First-principles data

VGa3Na3O8 (space group C2/m) / HSE06 / calculated least direct gap 2.97 eV
Ba4CuAg3 (space group Pmm2) / r2SCAN / shear modulus 10.4 GPa / Young's modulus 27.0 GPa / Poisson ratio 0.30 / density 5.47 g/cm³ / hydrostatic bulk modulus 21.3 GPa / universal anisotropy index 0.62
C11H13CuN5O4 (space group P-1) / r2SCAN+rVV10 / bulk modulus 20 GPa
Mn3Fe2Ti(PO4)6 (space group P1) / r2SCAN+U / electron effective mass 1.40 electron masses